Compound & Symmetry & Case & Functional & AIMD crystal volume at the calculated melting temperature [Å^3/atom] \\
\hline
Na₂In₃Bi₃ & P3m1, #156 & temperature: melting, phases: both & ab initio molecular dynamics (r2SCAN, at a learned potential's melting point) & 33.94 \\